Calculated properties

Within DFT-PBEsol, CsNaTeBr4Cl2 (C2) is found to have a unit-cell volume (18 atoms) of 696.5 Å³.
Within PET-OMat-S (machine-learned potential), FeNi$_7$ (C2/m, no. 12) is found to have a unit-cell volume of 173.8 Å³, a number of atoms in the cell of 16 and a volume per atom of 10.86 Å³.
La$_6$MgIn$_5$ (Cmmm, no. 65) was studied in DFT-r2SCAN, where its unit-cell volume (24 atoms) equals 747.1 Å³.
ZnGeO3 (Pnma) was studied in r2SCAN+rVV10, where its unit-cell volume (20 atoms) equals 183.8 Å³.
Within DFT-r2SCAN, Sc$_6$Hf$_2$WC$_8$ (Cm, no. 8) is found to have a unit-cell volume (34 atoms) of 452.9 Å³ and a volume per atom of 13.32 Å³.
Nb2Zn (I4/mmm) was studied in DFT-r2SCAN, where its unit-cell volume (6 atoms) equals 100.3 Å³.
2H-YCuO$_2$ (P6$_3$/mmc, no. 194) was studied in DFT-r2SCAN, where its unit-cell volume equals 122.6 Å³ and its number of atoms in the cell equals 8.
Within DFT-PBEsol, CrTaN2 (R-3m) is found to have a unit-cell volume (hexagonal axes) of 113.0 Å³ and a number of atoms in the cell of 12.
Within r2SCAN+rVV10, HgThSe$_2$ (R$\bar{3}$m, no. 166) is found to have a unit-cell volume (hexagonal axes) of 415.2 Å³, a number of formula units Z of 3 and a volume per atom of 34.60 Å³.
Nb$_2$PdTe$_6$ (C2/m, no. 12) was studied in rev-vdW-DF2, where its unit-cell volume (Z = 2) equals 483.3 Å³ and its volume per atom equals 26.85 Å³.
GaGe14VO32 (Cm) was studied in r2SCAN+rVV10, where its unit-cell volume equals 894.7 Å³ and its number of formula units Z equals 2.
Ga$_2$Al$_2$AsSb$_3$ (P3m1, no. 156) was studied in PET-MAD-S 1.6 (machine-learned potential), where its unit-cell volume equals 221.8 Å³, its number of atoms in the cell equals 8 and its volume per atom equals 27.73 Å³.
Within MACE-MPA-0 (machine-learned potential), NbRuNiAl (P4mm) is found to have a unit-cell volume (Z = 1) of 57.17 Å³ and a volume per atom of 14.29 Å³.
Within DFT-r2SCAN, NiAg$_2$CuIn$_2$ (P3m1, no. 156) is found to have a unit-cell volume (6 atoms) of 98.95 Å³.
Within HSEsol, Cs$_2$SbCl$_6$ (I4$_1$/amd, no. 141) is found to have a unit-cell volume of 2289 Å³ and a number of formula units Z of 8.
Cd₅SSeTe₃ (Cm, no. 8) was studied in DFT-r2SCAN, where its unit-cell volume equals 634.1 Å³ and its number of atoms in the cell equals 20.
Within rev-vdW-DF2, SbI3 (P63) is found to have a unit-cell volume of 328.2 Å³, a number of formula units Z of 2 and a volume per atom of 41.02 Å³.
RuCu (Pm$\bar{3}$m, no. 221) was studied in DFT (LDA), where its unit-cell volume equals 24.23 Å³ and its number of formula units Z equals 1.
Within DFT-HSE06, olivine-type NaLuSiO$_4$ is found to have a unit-cell volume of 357.0 Å³ and a number of formula units Z of 4.
In₄TeSeS₂ (Cm, no. 8) was studied in rVV10, where its unit-cell volume equals 498.7 Å³ and its number of atoms in the cell equals 16.
Within DFT-r2SCAN, Zr$_2$InGa (Cmmm, no. 65) is found to have a unit-cell volume of 163.1 Å³, a number of atoms in the cell of 8 and a volume per atom of 20.39 Å³.
La$_5$Th$_3$Ge$_6$ (R3, no. 146) was studied in DFT-r2SCAN, where its unit-cell volume (hexagonal axes) equals 1190 Å³ and its number of atoms in the cell equals 42.
chalcopyrite ZnSnAs$_2$ was studied in PET-OMAD-S (machine-learned potential), where its unit-cell volume (Z = 4) equals 401.0 Å³ and its volume per atom equals 25.06 Å³.
Heusler ZrCu$_2$Al (Fm$\bar{3}$m, no. 225) was studied in DFT-r2SCAN, where its unit-cell volume equals 238.7 Å³, its number of formula units Z equals 4 and its volume per atom equals 14.92 Å³.